Simulation summary

r²SCAN predicts that HfO2 covered by crystalline WZr (remark: a learned potential made the glass; this method failed its lab check) has an effective work function of 3.478 eV.
r²SCAN predicts that Ba5Au2O8 in I4/mmm has a splitting of the top two valence bands of 0.00 eV.
r²SCAN predicts that Sr2Ge3O8 in C2/m has a conduction-band effective mass of 0.38 m_e.
r²SCAN gives Zn6Au2Ag in C2/m a worst-axis resistivity scaling figure of merit ρ0 × λ of 11.4 ×10⁻¹⁶ Ω m².
r²SCAN predicts that Al12CaSi4O27 in P-3 has a mean onsite force constant of the calcium atoms of 72 N/m, a mean onsite force constant of the aluminum atoms of 345 N/m, a mean onsite force constant of the silicon atoms of 634 N/m and a mean onsite force constant of the oxygen atoms of 324 N/m.
revPBE predicts that Sn2P2Se6 in P21/c (remark: it relaxed far from the starting structure) has a heat of formation of -0.21 eV per atom.
r2SCAN+U+rVV10 gives PaCu3Cs2Cl12 in R-3m a calculated Eg (with SOC) of 0.00 eV.
r2SCAN+rVV10 and r2SCAN gives Ga3AsSe3 in Cm a largest squared electromechanical coupling factor for thickness-shear vibration of 1.0 %, a largest effective transverse piezoelectric coefficient of a clamped film of 0.15 C/m2 and a (e31,f²/ε)_max of 0.24 GPa.